First-principles data

SiMe3(N(CC(C)(F)F)C(C)C(F)(F)F), 300 °C was studied in B3LYP-D3(BJ) saddle energies with OrbMol vibrations in transition-state theory, where its log₁₀(selectivity for oxide) equals 8.87.